Co4ZnAl3 (#123) was studied in AM05, where its unit-cell volume equals 89.86 Å³ and its number of formula units Z equals 1.
Pt2SSe2Te (P3m1) was studied in r2SCAN+rVV10, where its unit cell volume equals 129.0 Å³ and its number of formula units Z equals 1.
Zr5Sn4 (#193) was studied in r2SCAN+rVV10, where its cell volume V (Z = 2) equals 397.8 Å³.
Within WC, wurtzite HgSe (P63mc) is found to have a conventional cell volume (Z = 2) of 117.7 Å³.
Within r2SCAN, Ti3Ni (#223) is found to have a unit cell volume (8 atoms) of 118.9 Å³ and a volume per atom of 14.86 Å³.
La4CoGa2 (#11) was studied in r2SCAN, where its volume of the unit cell (Z = 2) equals 386.7 Å³ and its volume per atom equals 27.62 Å³.
Ba3Cu4P4 (#164) was studied in r2SCAN, where its unit cell volume (Z = 1) equals 241.0 Å³ and its volume per atom equals 21.91 Å³.
Within HSE06, ZnIn2Se4 (#111) is found to have a unit cell volume of 193.1 Å³ and a number of atoms in the cell of 7.